Simulation summary

Within DFT (r2SCAN), La2Zn4Al3Si (P-4m2) is found to have a nearest neighbours (Zn–Al) of 2.51 Å, a nearest neighbours (Zn–Si) of 2.57 Å and a nearest neighbours (La–Zn) of 3.28 Å.